First-principles data

Calculations on CuMg4Pd3 (space group C2/m, no. 12) with DFT (PBEsol) yield a unit cell volume of 247.4 Å³ and a number of formula units Z of 2.

Calculations on Ba3Pb2(BO3)3Br (space group C2221) with r2SCAN meta-GGA yield a unit cell volume of 1219 Å³, a number of atoms in the cell of 72 and a volume per atom of 16.93 Å³.

Calculations on NaO2Pr (space group I41/amd, no. 141) with r2SCAN-L yield a unit cell volume of 243.0 Å³, a number of formula units Z of 4 and a volume per atom of 15.19 Å³.

With r2SCAN meta-GGA, we obtain for Y2MgCo5Ni4 (space group Cm) a unit cell volume (24 atoms) of 333.8 Å³.

Calculations on SrCaPd2 (space group Fm-3m) with r2SCAN meta-GGA yield a unit cell volume of 376.2 Å³ and a number of formula units Z of 4.

With r2SCAN meta-GGA, we obtain for Ge2SiZr3 (space group C2/c, no. 15) a unit cell volume (24 atoms) of 440.5 Å³.

With r2SCAN meta-GGA, we obtain for Pd4AsN7 (space group R3) a unit cell volume (hexagonal axes, Z = 3) of 437.3 Å³.

Calculations on MoTa2 (space group C2/m, no. 12) with vdW-DF-cx yield a unit cell volume of 101.0 Å³, a number of atoms in the cell of 6 and a volume per atom of 16.84 Å³.

Calculations on AuSn4Sr (space group Cmcm, no. 63) with r2SCAN meta-GGA yield a unit cell volume (Z = 4) of 664.8 Å³ and a volume per atom of 27.70 Å³.

With r2SCAN meta-GGA, we obtain for AuNaPb (space group Imm2, no. 44) a unit cell volume (12 atoms) of 307.1 Å³ and a volume per atom of 25.59 Å³.

Calculations on Ga2Se2Te2Zn (space group C2, no. 5) with SevenNet-l3i5 (machine-learned potential) yield a unit cell volume of 401.2 Å³ and a number of formula units Z of 2.

With SCAN, we obtain for Cl6Fr2KSc (space group Fm-3m, no. 225) a unit cell volume (40 atoms) of 1298 Å³.

Calculations on NbO8Si2Zr (space group P-4m2, no. 115) with MACE-MPA-0 (machine-learned potential) yield a unit cell volume of 121.7 Å³ and a number of atoms in the cell of 12.

Calculations on AlB2-type VB2 (space group P6/mmm) with HSE06 hybrid DFT yield a unit cell volume of 22.85 Å³ and a number of formula units Z of 1.

Calculations on bowieite (Rh2S3) with DFT (PBEsol) yield a unit cell volume of 306.2 Å³ and a number of formula units Z of 4.

Calculations on Cu3InO6Y2 (space group C2/m, no. 12) with DFT-LDA yield a unit cell volume of 343.8 Å³ and a number of atoms in the cell of 24.